Computed values

* silver(I) molybdate (space group Fd-3m): DFT-r2SCAN silver electric field gradient (Vzz) 4.60 ×10²¹ V/m², EFG asymmetry parameter η at the Ag site 0.00, molybdenum electric field gradient (Vzz) 0.00 ×10²¹ V/m², oxygen electric field gradient (Vzz) 2.89 ×10²¹ V/m², EFG asymmetry parameter η at the O site 0.00, magnitude of CQ(O) 1.79 MHz
* scandium monoantimonide (space group P6_3/mmc), Sb_{i}^{0}, 32-atom cell: r2SCAN+SOC electronic DOS in a window of about ±0.4 eV centered on the Fermi energy 0.280 states/eV per atom